First-principles data

KAg(CN)₂ in P-31m was studied in r2SCAN meta-GGA, where its volume of the unit cell (18 atoms) equals 404.8 Å³ and its volume per atom equals 22.49 Å³. AgCl in P6₃mc was studied in PBE+D3 (remark: doubtful: it relaxed to a cell whose proportions differ from the given one's by over 8%), where its volume of the unit cell (4 atoms) equals 102.9 Å³. Bi₂SiS₅ in P2₁/c was studied in r²SCAN+rVV10, where its volume of the unit cell equals 782.1 Å³ and its number of atoms in the cell equals 32. Within r2SCAN meta-GGA, Nb₂I₂Br₅Cl in P1 is found to have a volume of the unit cell of 329.1 Å³ and a number of atoms in the cell of 10. Rb₂Ge₂O₃ in R-3m was studied in HSE06 hybrid DFT, where its volume of the unit cell (hexagonal axes) equals 440.8 Å³ and its number of atoms in the cell equals 21. Ti3Fe9Si4 in Cmmm was studied in r2SCAN meta-GGA, where its volume of the unit cell (Z = 4) equals 710.4 Å³. Mg₂YPt₂ in I4/mmm was studied in PET-OMat-S (machine-learned potential), where its volume of the unit cell (10 atoms) equals 201.8 Å³ and its volume per atom equals 20.18 Å³. Within r2SCAN meta-GGA, In₂GaAlAs₄ in Cm is found to have a volume of the unit cell of 407.7 Å³ and a number of formula units Z of 2. In₃AlAs₃N in R3m was studied in HSE06 hybrid DFT, where its volume of the unit cell (hexagonal axes) equals 562.4 Å³, its number of atoms in the cell equals 24 and its volume per atom equals 23.43 Å³. Within PET-OMAD-S (machine-learned potential), La₄Al₃ in R-3 is found to have a volume of the unit cell (hexagonal axes) of 1121 Å³ and a number of formula units Z of 6. Within EAM (force field), WCoNi₂ in I4/mmm is found to have a volume of the unit cell (Z = 2) of 95.56 Å³. Within PET-MAD-S 1.6 (machine-learned potential), La2IrIn8 in P4/mmm is found to have a volume of the unit cell (11 atoms) of 274.2 Å³.